Simulation summary

Task: estimate the GGA-PBE result for YFeAsS in P4/nmm.
Answer: cell volume V 158.2 Å³ and number of formula units Z 2